Calculated properties

r2SCAN+rVV10 predicts that NbAgS₃ (No. 2) has a formation energy relative to the convex hull of 63 meV per atom, an energy of cohesion of 4.58 eV atom⁻¹ and a crystal density of 5.19 g/cm3.